Calculated properties

compound  space group  system  functional  remark  result  measured
Gd2O3  Ia-3  -  DFT (r2SCAN)  -  maximum local magnetic moment 6.86 μB; magnetic polarization J 0.00 T; E(lowest non-FM order) − E(FM) -5 meV per magnetic atom  -
YKS2  R-3m  -1.5% biaxial strain in the (0001) plane  HSE06@PBE  -  theoretical minimum direct energy gap 3.987 eV  -
geikielite (TiMgO3)  -  -  DFT (r2SCAN)  doubtful  electron band mass 3.81 mₑ  -
Na2Mn(SO4)F2  P-1  -  DFT (r2SCAN)  -  density 3.09 g/cc; ΔE vs. competing phases 8 meV atom⁻¹; cohesive energy E_c 4.38 eV atom⁻¹  -
wurtzite GaP  P63mc  -  PET-OMat-S (machine-learned potential)  -  arithmetic mean of the Voigt and Reuss shear moduli 47.27 GPa; E_VRH 117.7 GPa; C11 144.7 GPa; C12 52.38 GPa; C13 30.84 GPa; C33 174.4 GPa  GaP (F-43m): shear modulus = 56.5 GPa, Young's modulus = 140 GPa
VNaI3  R3c  -  r²SCAN+U+rVV10  -  ΔE_f -1.0 eV atom⁻¹  -
MoCrO3  R-3  -  hybrid DFT (HSE06)  -  volume per atom 10 Å3/atom  -
InBiTe3  R3m  -  r²SCAN+rVV10  -  volume per atom 33 Å3/atom  -
Ho2SeS2  Immm  -  r²SCAN's bands with HSE06's correction to the gap (with spin-orbit coupling)  4f levels left out  theoretical fundamental gap including spin–orbit effects 2.56 eV  -
GaTi2O  P63/mmc  -  r²SCAN+rVV10  -  net magnetization 0.0 μB per atom  -
LaNi2B2C  I4/mmm  -  DFT (PBE)  -  ΔE_f -0.4 eV atom⁻¹  -
Nb2EuSi2C  P4/mmm  -  DFT (r2SCAN)  -  density 6.41 g/cc; cohesive energy E_c 5.89 eV atom⁻¹; Fermi-level density of states 0.54 per eV per atom  -